Simulation summary

ordered Mg$_{0.2}$Cd$_{0.8}$Se in I$\bar{4}$, neodymium dopant on a cadmium site (Nd$_{Cd}$) / HSE06 (remark: 4f levels left out) / donor level (+1/0) above E$_v$: 1.92 eV / donor level (+1/0) below E$_c$: 0.02 eV
La$_3$SbO$_3$ in C2/m, tellurium dopant on an antimony site (Te$_{Sb}$) / HSE06 / donor level (+1/0) above E$_v$: 0.75 eV / donor level (+1/0) below E$_c$: 0.55 eV / acceptor level (0/-1) above E$_v$: 0.95 eV / acceptor level (0/-1) below E$_c$: 0.35 eV
ordered Mg$_{0.5}$Zn$_{0.5}$Se in P3m1, native magnesium interstitial (Mg$_{i}$) / HSE06 (remark: further charges may be stable) / double donor level (+2/+1) above E$_v$: 2.63 eV / double donor level (+2/+1) below E$_c$: 0.14 eV / donor level (+1/0) above E$_v$: 2.74 eV / donor level (+1/0) below E$_c$: 0.04 eV
Ga4SnO7 in Pmn21, In on Sn's site / HSE06 / donor level (+1/0) above E$_v$: 1.16 eV / donor level (+1/0) below E$_c$: 2.74 eV / acceptor level (0/-1) above E$_v$: 2.18 eV / acceptor level (0/-1) below E$_c$: 1.72 eV
Ra2In2O5 in Ima2, In on Ra's site / DD-RSH-CAM / donor level (+1/0) above E$_v$: 2.83 eV / donor level (+1/0) below E$_c$: 0.01 eV
wurtzite GaN in P63mc, Fe on Ga's site / HSE06 / acceptor level (0/-1) above E$_v$: 2.75 eV / acceptor level (0/-1) below E$_c$: 0.45 eV; vs measured: GaN (P63mc): defect level below the conduction band 0.5 eV (for Fe, acceptor-like trap, approximate), defect level below the conduction band 0.58 eV (for Fe, acceptor, Ga site, electron trap E3, DLTS)
Ag2InAlTe4 in I-4, Sn on In's site / HSE06 / donor level (+1/0) above E$_v$: 0.97 eV / donor level (+1/0) below E$_c$: 0.56 eV / acceptor level (0/-1) above E$_v$: 1.29 eV / acceptor level (0/-1) below E$_c$: 0.23 eV
SrCuScSe$_2$S in Cmcm, missing sulfur atom (v$_{S}$) / HSE06 (remark: further charges may be stable) / transition level (+2/0) above E$_v$: 0.67 eV / transition level (+2/0) below E$_c$: 0.95 eV
SrTiN$_2$ in P4/nmm, aluminum dopant on a titanium site (Al$_{Ti}$) / r2SCAN with HSE06 band edges (remark: further charges may be stable) / acceptor level (0/-1) above E$_v$: 0.50 eV / acceptor level (0/-1) below E$_c$: 1.46 eV
orthorhombic-I ZrO$_2$ in Pbca, chromium dopant on a zirconium site (Cr$_{Zr}$) / HSE06 / double donor level (+2/+1) above E$_v$: 0.21 eV / double donor level (+2/+1) below E$_c$: 5.16 eV / donor level (+1/0) above E$_v$: 0.96 eV / donor level (+1/0) below E$_c$: 4.42 eV / acceptor level (0/-1) above E$_v$: 1.64 eV / acceptor level (0/-1) below E$_c$: 3.74 eV
α-Ga$_2$O$_3$, native oxygen interstitial (O$_{i}$) / DD-RSH-CAM / double donor level (+2/+1) above E$_v$: 1.44 eV / double donor level (+2/+1) below E$_c$: 4.44 eV / donor level (+1/0) above E$_v$: 2.29 eV / donor level (+1/0) below E$_c$: 3.59 eV / transition level (0/-2) above E$_v$: 4.55 eV / transition level (0/-2) below E$_c$: 1.33 eV
Zr$_3$SiO$_8$ in I$\bar{4}$2m, nickel dopant on a zirconium site (Ni$_{Zr}$), Wyck. 4d, x/a = 0, y/b = 0.5, z/c = 0.25 / HSE06 (remark: further charges may be stable) / transition level (+2/-1) above E$_v$: 0.49 eV / transition level (+2/-1) below E$_c$: 5.16 eV / double acceptor level (-1/-2) above E$_v$: 1.61 eV / double acceptor level (-1/-2) below E$_c$: 4.05 eV / triple acceptor level (-2/-3) above E$_v$: 5.55 eV / triple acceptor level (-2/-3) below E$_c$: 0.11 eV
kieserite (MgSO$_4$·H$_2$O), carbon dopant on an oxygen site (C$_{O}$), 8f (0.03, 0.3, 0.1) / r2SCAN with HSE06 band edges / double donor level (+2/+1) above E$_v$: 1.75 eV / double donor level (+2/+1) below E$_c$: 5.92 eV / donor level (+1/0) above E$_v$: 2.94 eV / donor level (+1/0) below E$_c$: 4.74 eV / acceptor level (0/-1) above E$_v$: 3.76 eV / acceptor level (0/-1) below E$_c$: 3.92 eV
LiBaAs in P$\bar{6}$m2, lithium on the barium site (Li$_{Ba}$) / r2SCAN+rVV10 with HSE06 band edges / acceptor level (0/-1) above E$_v$: 0.01 eV / acceptor level (0/-1) below E$_c$: 1.21 eV
SrCu$_2$GeSe$_4$ in Ama2, magnesium dopant on a copper site (Mg$_{Cu}$) / r2SCAN with HSE06 band edges / transition level (+1/-1) above E$_v$: 1.50 eV / transition level (+1/-1) below E$_c$: 0.20 eV
Zn$_2$Ti$_3$O$_8$ in P4$_3$32, missing titanium atom (v$_{Ti}$) / r2SCAN with HSE06 band edges / transition level (+4/+3) above E$_v$: 0.13 eV / transition level (+4/+3) below E$_c$: 4.29 eV